Task: estimate the HSE06 result for Hg2SnSiP4 [#121].
Answer: total spin moment 0.00 μB/formula unit

Q: What does r2SCAN give for NpAsS [#11] (remark: the magnetic order is undecided)?
A: The total magnetic moment is 4.0 μB per formula unit.

Q: What does PBE give for bismoclite (bismuth(III) oxychloride)?
A: The magnetic moment is 0.00 μB/formula unit.

Q: What does r2SCAN+U give for CuMgO2 [#141]?
A: The magnetic moment is 0.00 μB/formula unit.

Task: estimate the r2SCAN result for Rb2TlPBr6 [Fm-3m].
Answer: total magnetic moment 0.00 μB per formula unit

Q: What does SCAN+rVV10 give for Fe13Sn2Ge [#123] (remark: another spin order may be lower)?
A: The total spin moment is 33.70 μB/formula unit.

Q: What does r2SCAN+U give for MgMn2Ga2O8 [#44]?
A: The net moment is 0.00 μB/formula unit.

Task: estimate the LDA result for NpCuAsO [#129] (remark: another spin order may be lower).
Answer: magnetic moment per formula unit 3.07 μB

Task: estimate the r2SCAN result for Ni2ZrSb [#194].
Answer: net moment 0.00 μB/formula unit

Task: estimate the r2SCAN+rVV10 result for Mo3O8Cl2 [#1].
Answer: net magnetic moment 0.00 μB/formula unit

Task: estimate the HSE06 result for CuNi3V4O14 [P1] (remark: another spin order may be lower).
Answer: net magnetic moment 7.00 μB per formula unit

Task: estimate the PBEsol result for Sm4SbSe3 [#139] (remark: another spin order may be lower).
Answer: total magnetic moment 22.97 μB/formula unit

Q: What does r2SCAN give for CuRu2O4 [Fd-3m]?
A: The net magnetic moment is 3.00 μB/formula unit.

Q: What does PBE give for B1 rubidium bromide?
A: The magnetic moment is 0.00 μB/formula unit.

Task: estimate the r2SCAN result for Li2ScCuAs2 [#156].
Answer: magnetic moment 0.00 μB/formula unit

Task: estimate the r2SCAN result for Li3Ni2RhO6 [#12] (remark: the magnetic order is undecided).
Answer: magnetic moment 2.00 μB/formula unit

Task: estimate the r2SCAN+rVV10 result for BiCuTiO4 [#4].
Answer: magnetic moment 0.00 μB per formula unit

Q: What does r2SCAN give for La3Ir2O [#15]?
A: The net magnetisation per formula unit is 0.00 μ_B.

Q: What does PBEsol+SOC give for ErFe2Si2 [#139]?
A: The magnetic moment is 3.24 μB per formula unit.

Task: estimate the r2SCAN result for Mn3Pb3Se5Te [#156] (remark: another spin order may be lower).
Answer: total magnetic moment per formula unit 15.0 μB

Task: estimate the r2SCAN result for Tm5TaN6 [#12] (remark: 4f moments left out).
Answer: total spin moment per formula unit 0.00 μB

Q: What does r2SCAN+rVV10 give for Pb5S2I6 [#12]?
A: The net magnetic moment is 0.00 μB/formula unit.

Q: What does PBEsol give for Ba2PdPb [#11]?
A: The total spin moment per formula unit is 0.00 μB.

Q: What does PBEsol give for PdAl3 [#194]?
A: The total magnetic moment is 0.00 μB/formula unit.

Task: estimate the r2SCAN result for CeRu2Ga2B [P4/mmm] (remark: the magnetic order is undecided).
Answer: total magnetic moment 0.00 μB/formula unit

Q: What does LDA give for Pu2RuOsB8 [Amm2] (remark: not the ground state)?
A: The magnetic moment is 8.81 μB/formula unit.

Task: estimate the r2SCAN+rVV10 result for KMgP [#129].
Answer: magnetic moment 0.00 μB per formula unit

Task: estimate the PBE+U result for SrV3O6 [R3m] (remark: another spin order may be lower).
Answer: net moment per formula unit 5.0 μB

Task: estimate the PBEsol result for Mn3Ir2Al3 [#187] (remark: another spin order may be lower).
Answer: magnetic moment per formula unit 9.80 μB

Q: What does r2SCAN give for AgBi3Ta12O36 [#1]?
A: The magnetic moment is 0.00 μB/formula unit.

Q: What does r2SCAN give for NaCu2Mn2V3O12 [C2/c] (remark: the magnetic order is undecided)?
A: The net magnetic moment is 8.0 μB per formula unit.

Q: What does r2SCAN give for CeAg2Si2 [#139] (remark: the magnetic order is undecided)?
A: The magnetic moment per formula unit is 0.00 μB.